Ta-Nb-Ni compound TaNbNi (Fddd, No. 70), (100) facet, thickness t = 5.0 Å by SG4 → WF 4.20 eV
Gd<sub>6</sub>IrO<sub>12</sub> (gadolinium iridium oxide) (R-3, No. 148), 600 K by DFT-r2SCAN → phonon thermal conductivity in the a direction inside one 100 nm grain 1.9 W m⁻¹ K⁻¹, lattice thermal conductivity κ<sub>L</sub> of an individual 100 nm crystallite along the b axis 1.9 W m⁻¹ K⁻¹, c-axis κ<sub>ph</sub> within one 100 nm crystallite 2.2 W m⁻¹ K⁻¹
BaCuO<sub>4</sub> (P-1, No. 2) by DFT-r2SCAN → average on-site harmonic force constant for barium 93 N/m, average on-site harmonic force constant for copper 409 N/m, average on-site harmonic force constant for oxygen 233 N/m
La-Ag-Ga compound LaAg<sub>2</sub>Ga<sub>2</sub> (P4/nmm, No. 129) by DFT-r2SCAN → resistivity × MFP, worst axis 17.2 ×10⁻¹⁶ Ω m²